Simulation summary

At the HSE06 + spin-orbit coupling level, SrB$_6$ (strontium hexaboride) in Pm-3m shows a 300 K intrinsic carrier concentration of 5.1e+15 cm^-3, a 600 K intrinsic carrier concentration of 8.3e+17 cm^-3 and a 900 K intrinsic carrier concentration of 6e+18 cm^-3.

According to r2SCAN + spin-orbit coupling, SrSnSe$_2$ (strontium tin selenide) in Cm (remark: The undoped crystal's own electrons and holes change the coefficient by 10 μV/K or more up to 10¹⁸ per cm³ at 600 K and up to 10¹⁹ at 900 K, and the second set's often at heavier doping and lower temperature too. Those values hang on the gap, and on giving electrons and holes the same relaxation time. r2SCAN usually makes a gap too narrow. HSE06 gives these bands a gap of 0.62 eV) has a 300 K intrinsic carrier concentration of 2.8e+14 cm^-3, a 600 K intrinsic carrier concentration of 1.1e+17 cm^-3 and a 900 K intrinsic carrier concentration of 1.1e+18 cm^-3.

At the HSE06 + spin-orbit coupling level, Cu$_2$HfTe$_3$ (copper hafnium telluride) in C2/m shows a 300 K intrinsic carrier concentration of 5.4e+15 cm^-3, a 600 K intrinsic carrier concentration of 7.8e+17 cm^-3 and a 900 K intrinsic carrier concentration of 5.5e+18 cm^-3.